Simulation summary

Crystal  Symmetry  Method  Bulk elastic modulus [GPa]
yttrium sulfide  #70  r2SCAN+rVV10  55
ZnMo2F8  #2  r2SCAN+U  33